Simulation summary

## YPt3Zn2 (P6_3/mmc)
r²SCAN results
unscreened plasma frequency: 5.07 eV
Fermi-surface rms average of v_F: 6.49 ×10⁵ m/s
interconnect figure of merit ρλ: 13.5 ×10⁻¹⁶ Ω m²
ω_p,min: 4.08 eV
max. plasma freq.: 5.50 eV
ρλ product along the best axis: 11.5 ×10⁻¹⁶ Ω m²

## Pd3GaBi2 (Cmc2_1)
r²SCAN results
unscreened plasma frequency: 3.55 eV
Fermi-surface rms average of v_F: 6.10 ×10⁵ m/s
interconnect figure of merit ρλ: 25.7 ×10⁻¹⁶ Ω m²
ω_p,min: 3.51 eV
max. plasma freq.: 3.58 eV
ρλ product along the best axis: 24.9 ×10⁻¹⁶ Ω m²

## NbVMo3 (Cmcm)
r²SCAN results
unscreened plasma frequency: 6.79 eV
Fermi-surface rms average of v_F: 6.94 ×10⁵ m/s
interconnect figure of merit ρλ: 8.01 ×10⁻¹⁶ Ω m²
ω_p,min: 6.07 eV
max. plasma freq.: 7.28 eV
ρλ product along the best axis: 7.12 ×10⁻¹⁶ Ω m²

## HfTiMnFe (P4mm)
r²SCAN results
unscreened plasma frequency: 5.35 eV
Fermi-surface rms average of v_F: 4.05 ×10⁵ m/s
interconnect figure of merit ρλ: 7.97 ×10⁻¹⁶ Ω m²
ω_p,min: 5.08 eV
max. plasma freq.: 5.48 eV
ρλ product along the best axis: 7.28 ×10⁻¹⁶ Ω m²

## Pd4BiAs3 (Imm2)
r²SCAN results
unscreened plasma frequency: 3.87 eV
Fermi-surface rms average of v_F: 5.02 ×10⁵ m/s
interconnect figure of merit ρλ: 18.2 ×10⁻¹⁶ Ω m²
ω_p,min: 3.12 eV
max. plasma freq.: 4.92 eV
ρλ product along the best axis: 12.4 ×10⁻¹⁶ Ω m²

## Zr3PtC (Imma)
r²SCAN results
unscreened plasma frequency: 2.61 eV
Fermi-surface rms average of v_F: 3.61 ×10⁵ m/s
interconnect figure of merit ρλ: 28.4 ×10⁻¹⁶ Ω m²
ω_p,min: 2.42 eV
max. plasma freq.: 2.90 eV
ρλ product along the best axis: 22.9 ×10⁻¹⁶ Ω m²

## Li6Eu2P5 (I4/mmm)
r²SCAN results
unscreened plasma frequency: 1.47 eV
Fermi-surface rms average of v_F: 2.34 ×10⁵ m/s
interconnect figure of merit ρλ: 55.0 ×10⁻¹⁶ Ω m²
ω_p,min: 1.06 eV
max. plasma freq.: 1.64 eV
ρλ product along the best axis: 44.1 ×10⁻¹⁶ Ω m²

## Ni2Pd3Cu (P4/mmm)
r²SCAN results
unscreened plasma frequency: 6.03 eV
Fermi-surface rms average of v_F: 3.91 ×10⁵ m/s
interconnect figure of merit ρλ: 7.58 ×10⁻¹⁶ Ω m²
ω_p,min: 5.75 eV
max. plasma freq.: 6.17 eV
ρλ product along the best axis: 6.74 ×10⁻¹⁶ Ω m²

## ErNiGe2 (Cmcm)
r²SCAN results
unscreened plasma frequency: 4.64 eV
Fermi-surface rms average of v_F: 6.02 ×10⁵ m/s
interconnect figure of merit ρλ: 14.9 ×10⁻¹⁶ Ω m²
ω_p,min: 3.59 eV
max. plasma freq.: 5.16 eV
ρλ product along the best axis: 12.6 ×10⁻¹⁶ Ω m²

## ZrNiAl (P-62m)
r²SCAN results
unscreened plasma frequency: 2.84 eV
Fermi-surface rms average of v_F: 3.94 ×10⁵ m/s
interconnect figure of merit ρλ: 24.7 ×10⁻¹⁶ Ω m²
ω_p,min: 1.12 eV
max. plasma freq.: 4.66 eV
ρλ product along the best axis: 9.40 ×10⁻¹⁶ Ω m²

## Sr2AuAl (P2_1/m)
r²SCAN results
unscreened plasma frequency: 3.30 eV
Fermi-surface rms average of v_F: 4.50 ×10⁵ m/s
interconnect figure of merit ρλ: 23.0 ×10⁻¹⁶ Ω m²
ω_p,min: 1.81 eV
max. plasma freq.: 5.03 eV
ρλ product along the best axis: 10.8 ×10⁻¹⁶ Ω m²

## Ag3AuZn3 (Cmmm)
r²SCAN results
unscreened plasma frequency: 6.27 eV
Fermi-surface rms average of v_F: 9.23 ×10⁵ m/s
interconnect figure of merit ρλ: 12.4 ×10⁻¹⁶ Ω m²
ω_p,min: 5.58 eV
max. plasma freq.: 6.63 eV
ρλ product along the best axis: 11.6 ×10⁻¹⁶ Ω m²

## Ta5W4Ru (P4/mmm)
r²SCAN results
unscreened plasma frequency: 5.67 eV
Fermi-surface rms average of v_F: 6.51 ×10⁵ m/s
interconnect figure of merit ρλ: 11.2 ×10⁻¹⁶ Ω m²
ω_p,min: 4.48 eV
max. plasma freq.: 6.18 eV
ρλ product along the best axis: 9.45 ×10⁻¹⁶ Ω m²

## Sc3Pd7Si4 (C2/m)
r²SCAN results
unscreened plasma frequency: 2.78 eV
Fermi-surface rms average of v_F: 3.15 ×10⁵ m/s
interconnect figure of merit ρλ: 21.9 ×10⁻¹⁶ Ω m²
ω_p,min: 2.29 eV
max. plasma freq.: 3.18 eV
ρλ product along the best axis: 16.0 ×10⁻¹⁶ Ω m²

## La6P2Te3Se (C2/m)
r²SCAN+rVV10 results
unscreened plasma frequency: 2.60 eV
Fermi-surface rms average of v_F: 4.36 ×10⁵ m/s
interconnect figure of merit ρλ: 33.7 ×10⁻¹⁶ Ω m²
ω_p,min: 2.11 eV
max. plasma freq.: 2.92 eV
ρλ product along the best axis: 27.7 ×10⁻¹⁶ Ω m²

## RuRhCuGe (F-43m)
r²SCAN results
unscreened plasma frequency: 5.64 eV
Fermi-surface rms average of v_F: 3.87 ×10⁵ m/s
interconnect figure of merit ρλ: 7.04 ×10⁻¹⁶ Ω m²